| Compound | Space group | System | Theory | Remark | Result |
|---|---|---|---|---|---|
| tetragonal La₂FeAlO₆ | #87 | +3% biaxial strain parallel to (001), zero out-of-plane strain | HSE06 hybrid DFT | not the ground state | avg. NN distance rNN 2.053 angstrom; minimum first-shell distance around Fe 1.985 angstrom; first-shell Fe bond distance (max.) 2.069 angstrom |
| trigonal NiSiF₆ | #163 | - | r2SCAN+U | - | main component Vzz of the EFG tensor at Ni 0.27 ×10²¹ V/m²; EFG asymmetry parameter η at the Ni site 0.00; abs(CQ) for Ni 1.04 MHz; Ni NQR frequency ν_NQR (highest line) 0.520 MHz; main component Vzz of the EFG tensor at Si -0.165 ×10²¹ V/m²; EFG asymmetry parameter η at the Si site 0.00 |
| tetragonal Cs₂AsF₅ | #107 | - | DFT (PBEsol) | - | frequency of the lowest Γ-point optical mode (negative values denote imaginary frequencies) 47.66 1/cm |
| amorphous 29.7Nb₂O₅·55.1TiO₂·15.2Ta₂O₅ | - | - | r2SCAN+rVV10 | a learned potential made the glass | density 5.032 g/cc; tensile modulus 99.026 GPa; ⟨CN_cation⟩ 5.640; bond length averaged over all bonds 1.955 angstrom; formation energy per atom -3.042 eV per atom |